1. monoclinic RuBa2OF6 (Cc): r²SCAN arithmetic mean of the phonon frequencies 252 cm-1, equivalent Debye temperature for the first phonon frequency moment 483 K, maximum phonon gap 227 cm-1, zero-point energy correction 46.8 meV/atom, constant-volume specific heat capacity at 298 K 0.425 kJ/(kg K)
2. orthorhombic VLuO3 (Pnma): r2SCAN+U Lu phonon band center 127 cm-1, V phonon band center 315 cm-1, O phonon band center 445 cm-1
3. orthorhombic SnSr2O4 (Pbam): r²SCAN Sr phonon band center 156 cm-1, Sn phonon band center 194 cm-1, O phonon band center 389 cm-1
4. tetragonal MnLiSb (P4/nmm): r²SCAN Li phonon band center 275 cm-1, Mn phonon band center 149 cm-1, Sb phonon band center 110 cm-1
5. rhombohedral InCaF3 (R3m): r²SCAN Ca phonon band center 229 cm-1, In phonon band center 81 cm-1, F phonon band center 222 cm-1
6. monoclinic La2C3N6 (C2/m): r²SCAN La phonon band center 128 cm-1, C phonon band center 852 cm-1, N phonon band center 552 cm-1
7. rhombohedral MoMgF6 (R-3): r2SCAN+U Mg phonon band center 336 cm-1, Mo phonon band center 264 cm-1, F phonon band center 290 cm-1
8. tetragonal SnMnSr (P4/nmm): r²SCAN Sr phonon band center 104 cm-1, Mn phonon band center 144 cm-1, Sn phonon band center 108 cm-1